DFT results

Crystal	Space group	Method	Result
W2Fe21C6	Fm-3m	PBE	cell volume (116 atoms) 1147 Å³
BaPdIn	P2_13	PBE	cell volume 386.3 Å³; number of atoms in the cell 12
cesium hexabromoselenate(IV)	Fm-3m	PBEsol	unit-cell volume 1219 Å³; number of formula units Z 4
CsCaP	P4/nmm	r²SCAN+rVV10	volume of the conventional unit cell 204.8 Å³; number of formula units Z 2
LiEuBi	Pnma	r²SCAN+rVV10	unit cell volume 324.7 Å³; number of atoms in the cell 12
AuCuZnAl	P4mm	PBEsol	volume of the unit cell 56.55 Å³; number of formula units Z 1
half-Heusler lithium zinc nitride	-	TPSS	volume of the unit cell (Z = 4) 117.4 Å³
Ti2SbS6	C2/m	r²SCAN+rVV10	unit cell volume 381.8 Å³; number of formula units Z 2; volume per atom 21.21 Å³
Tl2NiMnCl6	P4/mmm	r²SCAN+U+rVV10	conventional cell volume (10 atoms) 235.1 Å³
Zr4CoRh5Sn4	Pm	PET-OMat-S (machine-learned potential)	unit-cell volume (Z = 1) 261.0 Å³
Tb2BeAl2B7	Amm2	r2SCAN	unit-cell volume 253.9 Å³; number of formula units Z 2
ZnLa2MnO6	R-3	optPBE-vdW	conventional cell volume (hexagonal axes) 365.2 Å³; number of formula units Z 3
Na2In2TeSe3	C2	r2SCAN	volume of the conventional unit cell (16 atoms) 514.1 Å³
In2GaN3	Cc	r2SCAN	unit cell volume 337.2 Å³; number of atoms in the cell 24
Ti4SnC2Se	P-6m2	HSE06	unit-cell volume (Z = 1) 111.4 Å³; volume per atom 13.92 Å³
In3AlPAs3	R3m	PET-OMat-S+D3(BJ) (machine-learned potential)	volume of the unit cell (hexagonal axes) 630.7 Å³; number of formula units Z 3